Calculated properties

[r2SCAN+D4] triclinic SiOSeCl₆ [#2]: magnetic moment per formula unit = 0.00 μB
[PBE0] rhombohedral ScGa₃O₆ [#146]: net moment m per formula unit = 0.00 μ_B
[r2SCAN+rVV10] rhombohedral Cu₂Ge₂Te₃ [#146]: net magnetic moment = 0.00 μB/formula unit
[r2SCAN+rVV10] tetragonal RbAg₂SbTe₄ [#121]: net moment = 0.00 μB/formula unit